Calculated properties

NiCu5 (R-3m) | MACE-MPA-0 (machine-learned potential) | volume of the unit cell (hexagonal axes) 258.0 Å³ | number of formula units Z 3